Computed values

formula, symmetry, system, functional, remark, interlayer binding energy at the HSE06+TS level [meV/Å^2]
Li2Ge(OH)6, No. 147, "scheme: MBD-FI, parts: layers", HSE06+TS (on r2SCAN+rVV10's structures), unreliable with an alkali metal, 78.1